First-principles data

Na4TeO5 (space group P-1) by r2SCAN -> total magnetic moment per atom 0.00 μB per atom
AgGa3Te5 (space group P213) by r²SCAN+rVV10 -> total magnetic moment per atom 0.00 μB per atom
Co$_{3}$GaAl$_{2}$Zn (space group C2/m, monoclinic) by PBEsol -> total magnetic moment per atom 0.07 μB per atom
Sr$_{2}$Cr$_{3}$O$_{8}$ (space group P-1, triclinic) by r²SCAN+U -> total magnetic moment per atom 0.46 μB per atom